Compound	Symmetry	Theory	ΔEf [eV per atom]
Mg3Rh4Bi	R-3m	r2SCAN	-0.47
Mg4Cd8Zn3BeTe16	I-4	HSEsol	-0.65
Ge3N3Y	C2, monoclinic	r2SCAN	-0.48
Al3CoNb2	Cmmm, orthorhombic	r2SCAN	-0.33